{"formula": "CaAg6Si2", "sg": "No. 123", "xc": "r²SCAN", "unit cell volume (9 atoms) [Å³]": 165.2}
{"formula": "Zn2GeSiAs4", "sg": "No. 121", "xc": "r²SCAN", "unit cell volume [Å³]": 351.8, "number of formula units Z": 2}
{"formula": "La3RhO6", "sg": "No. 148", "xc": "r²SCAN", "unit cell volume (hexagonal axes) [Å³]": 930.0, "number of formula units Z": 6}
{"formula": "Sc3Si5", "sg": "P-62m", "xc": "LDA", "unit cell volume [Å³]": 127.2, "number of atoms in the cell": 8}